Calculated properties

Calculations on FeMn4Ta5 in P4/mmm with r²SCAN yield a first-neighbor distance r(Ta–Mn) of 2.63 Å and a first-neighbor distance r(Ta–Fe) of 2.64 Å.